Simulation summary

Crystal & Space group & Case & Theory & Remark & Result \\
\hline
Sr$_{6}$TiO$_{8}$ & No. 225 & vacant O site, on the 24e position, fractional coordinates 0.2, 0, 0 & r2SCAN with HSE06 band edges & further charges may be stable & PL FWHM (300 K, hole capture, initial charge +1) 0.53 eV \\
LiMg2Zn3 & P63/mmc & face: (0 0 1) & r2SCAN & - & area-weighted mean surface energy from the Wulff construction 0.91 J/m^2; fractional area of the dominant set of symmetry-equivalent faces on the Wulff polyhedron 32 %; flatness of the Wulff polyhedron 1.11; elongation of the equilibrium crystal shape 1; Wadell sphericity of the Wulff polyhedron 0.97; formation energy of a 5 nm nanoparticle -0.052 eV per atom \\